r²SCAN run on hafnium iridium germanide Hf2IrGe (Cm, No. 8) finished: mass density = 14.06 g/cm³, atomization energy per atom = 6.83 eV/atom, Fermi-level density of states = 0.477 per eV per atom